Computed values

Within PET-OMAD-S (machine-learned potential), RuZr2N3 (P-3m1) is found to have a cell volume (Z = 1) of 65.22 Å³ and a volume per atom of 10.87 Å³.